Calculated properties

## Mg6Sn2Si (Immm)
HSE06 with spin–orbit coupling results
intrinsic Seebeck coefficient along the a axis at 300 K: -127 uV/K
intrinsic Seebeck coefficient along the a axis at 600 K: -97 uV/K
intrinsic Seebeck coefficient along the a axis at 900 K: -88 uV/K
intrinsic b-axis thermopower at 300 K: -112 uV/K
intrinsic b-axis thermopower at 600 K: -123 uV/K
intrinsic b-axis thermopower at 900 K: -118 uV/K

## trigonal YAgNiF6 (P-31c)
HSE06 results
max abs(m) in Ni atomic spheres: 1.76 μ_B

## monoclinic NaFe21O32 (C2), transition: Curie
r2SCAN linear response results
linear-response mean-field estimate of the Curie point: 1306 K
θ_CW (linear response): -1357 K
spin-wave stiffness D from linear response: 1014 meV Å²

## monoclinic Y6SnS5 (C2/m)
r²SCAN results
N(E_F) including spin-orbit coupling: 0.36 per eV per atom

## monoclinic Ag2HgGeTeS3(010) slab (Cm)
r2SCAN+rVV10 results
surface energy per unit area: 0.46 J/m²

## monoclinic SiSe2 (P21/c), substitutional fluorine impurity at the selenium site, 4e site (0.01, 0.05, 0.75)
r2SCAN+rVV10 with HSE06 band edges results
zero-phonon line (ZPL) for electron capture at q = +1: 2.02 eV
configuration-coordinate crossing-point barrier for electron capture by the +1 charge state: 0.02 eV

## trigonal ordered AlP0.5Sb0.5 (P3m1), biaxially strained by +1% in the (0001) plane
PBEsol results
lowest Γ-point phonon frequency excluding acoustic modes (imaginary reported as negative): 64.75 1/cm

## orthorhombic SrTb2S4 (Pnma)
r²SCAN results
electronic dielectric constant: 5.56
ionic dielectric constant: 10.9
index of refraction (n): 2.36
linear birefringence: 0.078
sub-gap reflectivity R: 0.164
electronic part of the polarisability (α_el): 25.0 Å³ per formula unit

## chalcopyrite AgInS2, uniaxial strain ε = +2% along [100]
HISS results
remark: without LO-TO splitting
ω_max(Γ): 348 1/cm

## high-temperature clinoenstatite (MgSiO3) (C2/c), (010) slab, outermost layer half a layer of O, subsurface Mg, from the bulk band edges
HSE06 results
surface ionization energy: 8.78 eV

## rhombohedral K2PbSnCl6 (R3)
r2SCAN+rVV10 results
energy spacing of the two uppermost valence bands: 1.25 eV

## orthorhombic TiSn3O8 (Immm), substitutional antimony impurity at the tin site, 2b position, fractional coordinates 0, 0.5, 0.5
HSE06 results
remark: further charges may be stable
emission FWHM at 300 K for hole capture in charge state 0: 0.64 eV

## tetragonal AgY2Sc (P4/mmm)
PBEsol results
lowest Γ-point phonon frequency excluding acoustic modes (imaginary reported as negative): 91.55 1/cm

## tetragonal KNi2S2 (I4/mmm)
r²SCAN results
ΔE_f: -0.74 eV/atom

## orthorhombic Sr2CuN (Cmcm)
r²SCAN results
400–700 nm absorption cross section per volume of a sphere in water in the small-particle limit: 27 μm²/μm³
700–1350 nm absorption cross section per volume of a sphere in water in the small-particle limit: 5.0 μm²/μm³

## rhombohedral MgTi4(PO4)6 (R-3), temperature: 600 K
r²SCAN results
intragrain lattice thermal conductivity along a for a grain size of 100 nm: 1.9 W/(m K)
lattice contribution to the thermal conductivity along b within one grain of size 100 nm: 1.9 W/(m K)
κ_L along c in a single 100 nm grain: 1.5 W/(m K)

## orthorhombic C8H18ClLiN2O4 (Fdd2)
HSE06 results
theoretical smallest valence-to-conduction band separation at the same k-point: 6.18 eV
theoretical band-gap energy (incl. SOC): 6.15 eV

## La4Ga3Ge (Pmm2)
r²SCAN results
average Bader charge of La: 1.25 e
average Bader charge of Ga: -1.18 e
average Bader charge of Ge: -1.47 e

## stannite-type Ag2ZnSnS4
HSE06 with spin–orbit coupling results
intrinsic Seebeck coefficient at 900 K with DOS scattering: -735 uV/K

## tetragonal Ac2HfN2Se2 (I4/mmm)
r²SCAN results
volume per atom: 21.5 Å³/atom

## zinc selenide (110)/cubic zinc sulfide (110) interface
r2SCAN+rVV10 with HSE06 band edges results
valence band offset of ZnSe with respect to ZnS: 0.70 eV

## alpha-GeTe, biaxially strained by -2.4% in the (10-10) plane
PBEsol results
remark: doubtful: the gap is so narrow that the bands may be crossed or inverted
theoretical minimum direct energy gap: 0.355 eV

## gray antimony (Sb)
SCAN results
bulk modulus: 51 GPa
measured: bulk modulus = 42 GPa (trigonal)

## orthorhombic Co4NiPt3 (Immm)
r²SCAN results
intraband plasma frequency: 5.23 eV
RMS Fermi velocity: 4.13 ×10⁵ m/s
interconnect figure of merit ρλ: 9.67 ×10⁻¹⁶ Ω m²
lowest plasma frequency ω_p: 5.12 eV
largest principal plasma frequency: 5.44 eV
ρλ product along the best axis: 9.22 ×10⁻¹⁶ Ω m²